HSE gives Lu₂CaTe₄ (P2/m, no. 10) a theoretical minimum vertical gap between the valence and conduction bands of 1.22 eV.
r²SCAN gives GaHfScGe₃ (Amm2, no. 38) (remark: metallic, and in good metals electrons carry most of the heat) a K/G of 1.42, a longitudinal wave velocity of 4.98 km/s, a S-wave velocity V_S of 3.00 km/s, an average sound velocity of 3.32 km/s, a θ_D of 378 K and an amorphous limit of the lattice thermal conductivity of 0.89 W/m-K.
r²SCAN+rVV10 predicts that CdMgSb₄ (C222₁, no. 20) has an atomic volume of 30.1 Å3/atom.
r²SCAN+rVV10 gives the (112̄0) silver trifluoromethanesulfonate surface (R3̄, no. 148) (terminated by a half-occupied layer of Ag₂C₂S₂ over F) an outward relaxation of surface S atoms relative to the slab center of 0.14 angstrom, an outward relaxation of surface Ag atoms relative to the slab center of -0.34 angstrom and an outward relaxation of surface C atoms relative to the slab center of -1.40 angstrom.
GGA-PBEsol predicts that YLuGe2 (Pbcm) (2 + 2 superlattice) has an incompressibility of 89 GPa.
r²SCAN and r²SCAN+rVV10 gives Zn₂MgTe₃ (Cc, no. 9) a refractive index for light polarized along the b axis of 2.588, a RI for light linearly polarised in the direction θ = 69° (from z), φ = 0° (from x) of 2.590 and a RI for light linearly polarised in the direction θ = 21° (from z), φ = 180° (from x) of 2.599.
GGA-PBEsol predicts that SnScBaF (P4/nmm, no. 129) has a minimum optical phonon frequency ω_min at the Γ point (imaginary modes negative) of 55.85 cm⁻¹.
r²SCAN+rVV10 predicts that In₂ScS₄ (P3̄m1, no. 164) has an atomic volume of 24.4 Å3/atom.
r²SCAN predicts that SrGe₃ (I4/mmm, no. 139) has an interband part of Im ε(ω) at a photon energy of 3 eV of 15 and an interband part of Im ε(ω) at a photon energy of 5 eV of 6.3.
r²SCAN predicts that Ta2WMo6 (C2/m) has a heat of formation of -0.10 eV/atom.
r²SCAN gives GdVO4 (P4/nbm) (-3% uniaxial strain along [110]) a largest local spin magnetic moment μ_spin of 6.937 μ_B, a ΔE vs. the undeformed cell of 5.136 meV atom⁻¹ and a uniaxial stress (+ tensile, − compressive) of -4.564 GPa.
r²SCAN+U predicts that ScNi₂AsO₆ (R3, no. 146) has a nearest-neighbour As–O distance of 1.82 angstrom, a nearest-neighbour Ni–O distance of 2.02 angstrom and a nearest-neighbour Sc–O distance of 2.03 angstrom.
r²SCAN gives Th₂CH₂ (P3̄m1, no. 164) a magnetization M of 0.00 μB per atom.
r²SCAN gives ZnPd₇Sb₂Te₂ (I4/mmm, no. 139) a 4d orbital population per Pd atom (occupied states) of 9.3, a band center ε_4d − E_F of occupied Pd states of -3.00 eV, a 3d orbital population per Zn atom (occupied states) of 10, a band center ε_3d − E_F of occupied Zn states of -6.89 eV, a 5s orbital population per Sb atom (occupied states) of 1.7 and a band center ε_5s − E_F of occupied Sb states of -9.55 eV.
r²SCAN+SOC gives a neutral missing niobium atom (VNb) in AgAu₂Nb (Cm, no. 8) (36-atom cell) a N(E) within ~0.4 eV of E_F of 0.533 states/eV per atom.
r²SCAN with HSE06 band edges gives F vacancy in Mg3(BO3)F3 (P63/m) a zero-phonon line for hole capture in charge state 0 of 5.11 eV, a structural relaxation energy after a defect of charge 0 captures a hole of 1.79 eV, an average phonon energy for hole capture in charge state 0 of 61 meV, a lower-bound Huang-Rhys factor for capture of a hole by the defect with charge 0 of 29.1, a classical barrier ΔE_b for non-radiative hole capture in the 0 charge state of 1.55 eV and an emission peak energy for radiative hole capture in charge state 0 of 3.33 eV.
HSE predicts that rhodium on the niobium site (RhNb) in M-yttrium niobate (1 in 4) has a theoretical electronic gap between occupied and empty levels of 1.734 eV, a total spin moment m_s of the cell of 2 μ_B and a largest local spin magnetic moment μ_spin of 0.940 μ_B.
r²SCAN+rVV10 gives C₃H₁₀Cd₂N₂Se₂ (Cmc2₁, no. 36) an incompressibility of 24 GPa.
r²SCAN predicts that ZnAg₇Mg₂Sb₂ (Cmmm, no. 65) has an interband part of Im ε(ω) at a photon energy of 3 eV of 13 and an interband part of Im ε(ω) at a photon energy of 5 eV of 4.7.
r²SCAN gives AlAu₂Y₆ (Immm, no. 71) an atomic volume of 27.4 Å3/atom.
GGA-PBEsol gives AlZn3 (R-3m) (+1.5% biaxial strain in the (0001) plane) a minimum optical phonon frequency ω_min at the Γ point (imaginary modes negative) of 96.39 cm⁻¹.
r²SCAN gives PdScSr (P4/nmm, no. 129) a plasma frequency ω_p of 3.00 eV, a v_F,rms of 3.31 ×10⁵ m/s, a λ × ρ_0 of 19.5 ×10⁻¹⁶ Ω m², a minimum unscreened plasma frequency of 1.89 eV, a Drude plasma energy (maximum over directions) of 3.42 eV and a ρλ along the most favorable axis of 15.3 ×10⁻¹⁶ Ω m².
MS2 predicts that Si4C3Ge (P-43m) (at 16 GPa) has a theoretical E_g of 0.00 eV.
r²SCAN predicts that YGe on top of diamond(100) has a γ_int of 3.77 J/m².